| Formula | Space group | Method | Remark | top zone-centre optical mode [1/cm] |
|---|---|---|---|---|
| RhVO4 | I41md | r2SCAN+rVV10 | without LO-TO splitting | 820 |